Nb$_{2}$AgCuCs$_{4}$S$_{8}$ (F222) was studied in HSE, where its enthalpy of mixing ΔH$_{mix}$ from the Fddd end members Cs$_{2}$AgNbS$_{4}$ and Cs$_{2}$CuNbS$_{4}$ equals 6.010 meV atom⁻¹.